First-principles data

Compound & Space group & Method & Powder d_eff [pm/V] & d_max for E(2ω) ∥ E(ω) [pm/V] & Miller's ratio [pm/V] \\
\hline
strontium indium aluminum fluoride (SrInAlF6) & P312, No. 149 & DFT-r2SCAN & 0.87 & 1.26 & 0.377 \\